DFT results

formula & symmetry & method & lowest optical phonon at the zone centre (negative if imaginary) [cm⁻¹] \\
\hline
Ru2Co3PtAl6 & P4/mmm & PBEsol & 65.26 \\